When DyIr2Be3 in #191 is calculated with r²SCAN (remark: 4f moments left out; the magnetic order is undecided), the maximum on-site magnetic moment is 0.10 Bohr magnetons, the Js is 0.06 T, the magnitude of the spin polarization at the Fermi level is 14 % and the energy by which FM order is favored over the best competing order is 1.9 meV per magnetic atom.

When unstrained PbTiO3 (P4mm) is measured, the Young's modulus is 81 GPa (298 K), the C12 is 101 GPa (single crystal, Brillouin scattering) and the C13 is 77 GPa (single crystal, Brillouin scattering). When unstrained PbTiO3 (tetragonal, P4mm) is measured, the C11 is 237 GPa. We ran PBEsol on tetragonal PbTiO3 in P4mm (+1.6% biaxial strain in the (001) plane) and found that its modulus of rigidity (Hill average) is 47.65 GPa, its polycrystalline Young's modulus (Hill) is 122.3 GPa, its elastic constant C11 is 239.1 GPa, its elastic constant C12 is 96.71 GPa and its elastic constant C13 is 70.99 GPa.

We ran PET-OMAD-S (machine-learned potential) on CaAl2Si2-type BaMg2As2 and found that its bulk modulus is 47 GPa.

We ran r²SCAN on MnIrGa in #119 and found that its ρ is 10.35 g/cm^3, its E_hull (compound itself excluded from the hull) is 114 meV/atom, its cohesive energy is 4.75 eV atom⁻¹ and its DOS(EF) is 0.28 per eV per atom.

When AcNiSn2 in #63 is calculated with PBEsol with the coupling to phonons, the Sommerfeld constant γ is 6.47 mJ/(mol K²).

We ran r²SCAN on Ba3SrCa2Mo2O12 in P-4m2 and found that its V/N is 14.6 Å^3/atom.

We ran PBEsol on AlBP2 in P3m1 (-0.5% biaxial strain in the (11-20) plane) (remark: doubtful: the gap is so narrow that the bands may be inverted) and found that its electron effective mass m* is 0.28 mₑ.

When IrCu in P4/mmm is calculated with PBE, the lowest optical-branch frequency at the BZ center (negative for an imaginary mode) is 161.7 cm^-1.